First-principles data

formula	space group	case	method	remark	result
SiS2 (silicon disulfide)	#137	2D sheet, 3-layer-thick film	PBE+D3(BJ)	-	cleavage energy 0.32 J/m²
TlTa2Se4	#164	-	phonons alone in PBEsol, at 300 K	-	electron λ_mfp(300 K) 2.8 nm
TaWMoRu	#216	-	r2SCAN	doubtful: it includes the strain energy of another functional's geometry	formation energy per atom -0.10 eV atom⁻¹
NiSe (nickel selenide)	#129	2D sheet, 3-layer-thick film	LDA	-	cleavage energy 0.64 J/m²
Cs2TcNCl5	#107	-	r²SCAN+rVV10	-	mass density 3.61 g cm⁻³; energy relative to the most stable decomposition products 138 meV/atom; cohesive energy (E_coh) 3.66 eV atom⁻¹
titanium dioxide-B	-	[001] axis strained by +3.6%, remaining dimensions unchanged	PBE	-	strain energy per atom 10.56 meV/atom; σ_uniaxial (tensile > 0) 7.366 GPa
KAgO	#139	-	HSE06	-	calculated lowest direct bandgap 2.97 eV
SmSbTe	#129	-	PBEsol	4f moments left out	magnetization M 0.00 μB/atom